NaCaPt2Ge in C2
functional: r2SCAN
volume of the conventional unit cell (20 atoms): 409.4 Å³

RbSnAlF6 in P1
functional: AM05
cell volume V: 146.2 Å³
number of atoms in the cell: 9
volume per atom: 16.24 Å³

Sc2CBr in R3m
functional: r2SCAN
unit-cell volume (hexagonal axes, Z = 3): 205.8 Å³

C2F6O3Si2 in P321
functional: r2SCAN+rVV10
volume of the conventional unit cell (Z = 1): 185.4 Å³

CuAu-ordered GaSb0.5As0.5
functional: PBE+D3(BJ)
conventional cell volume (4 atoms): 104.3 Å³

chalcopyrite zinc germanium phosphide in I-42d
functional: CHGNet 0.3.0 (machine-learned potential)
unit cell volume (Z = 4): 330.6 Å³
volume per atom: 20.66 Å³

CoMn in P4/mmm
functional: PBEsol
cell volume V (Z = 1): 20.90 Å³

AlTaO4 in I41md
functional: r2SCAN+rVV10
unit cell volume (Z = 4): 245.8 Å³

Al3BC7Zr6 in R3m
functional: r2SCAN
unit cell volume (hexagonal axes, 51 atoms): 654.3 Å³

CaPdAgZn in R3m
functional: r2SCAN+SOC
unit-cell volume (hexagonal axes, 12 atoms): 248.1 Å³

CaInRh2 in R-3m
functional: PBEsol
unit-cell volume (hexagonal axes): 262.0 Å³
number of atoms in the cell: 12
volume per atom: 21.83 Å³

V4GaC2 in Cmcm
functional: r2SCAN
cell volume (28 atoms): 313.3 Å³
volume per atom: 11.19 Å³

GaInLiNaTe4 in I-4
functional: r2SCAN+rVV10
cell volume: 533.1 Å³
number of formula units Z: 2

SrCaO2 in R-3m
functional: r2SCAN+rVV10
unit cell volume (hexagonal axes): 366.5 Å³
number of formula units Z: 6

ordered PdGe0.25Si0.75 in Pm
functional: PBEsol
cell volume (8 atoms): 118.9 Å³
volume per atom: 14.86 Å³

ordered PbS0.4Se0.6 in I4/mmm
functional: HSE06
volume of the conventional unit cell: 565.8 Å³
number of atoms in the cell: 20

Ba3Ca5Cd2 in P1
functional: PBEsol
unit cell volume: 398.7 Å³
number of formula units Z: 1
volume per atom: 39.87 Å³

CoCu2O2Se2Sr2 in I4/mmm
functional: r2SCAN
unit-cell volume: 301.7 Å³
number of atoms in the cell: 18
volume per atom: 16.76 Å³

C2O6RbSc in R-3
functional: optB86b-vdW
volume of the unit cell (hexagonal axes, Z = 3): 400.5 Å³

LuSbO4 in P2/c
functional: SevenNet-l3i5 (machine-learned potential)
conventional cell volume: 152.7 Å³
number of formula units Z: 2

cubic germanium telluride in Fm-3m
functional: PBEsol
volume of the unit cell: 204.8 Å³
number of formula units Z: 4
volume per atom: 25.60 Å³

CsCl-type ruthenium monosilicide in Pm-3m
functional: r2SCAN
unit-cell volume (2 atoms): 24.72 Å³
volume per atom: 12.36 Å³

Sr2FeI6 in Fm-3m
functional: MACE-MPA-0 (machine-learned potential)
cell volume: 1381 Å³
number of formula units Z: 4

Cs4CrS4 in P-421c
functional: PBE
unit-cell volume: 692.6 Å³
number of formula units Z: 2

Al4Co5NiTa2 in I4/mmm
functional: r2SCAN
volume of the conventional unit cell (24 atoms): 292.2 Å³

Fe2NiPt3 in Pmm2
functional: MACE-MPA-0 (machine-learned potential)
cell volume: 83.44 Å³
number of formula units Z: 1
volume per atom: 13.91 Å³

NbZr2O6 in Immm
functional: PET-MAD-S 1.6 (machine-learned potential)
unit-cell volume (18 atoms): 192.8 Å³
volume per atom: 10.71 Å³

NOTa in I41md
functional: MS0
volume of the unit cell: 157.5 Å³
number of atoms in the cell: 12
volume per atom: 13.13 Å³

PbSe2Zn in R3m
functional: rev-vdW-DF2
unit cell volume (hexagonal axes, 12 atoms): 328.5 Å³
volume per atom: 27.37 Å³

Hg2ZnTe3 in P-3m1
functional: LDA
unit cell volume (Z = 1): 151.5 Å³
volume per atom: 25.25 Å³

CrRu2 in C2/m
functional: PBEsol
unit cell volume (12 atoms): 152.5 Å³

rutile VO2 in P42/mnm
functional: PBEsol
conventional cell volume (6 atoms): 57.66 Å³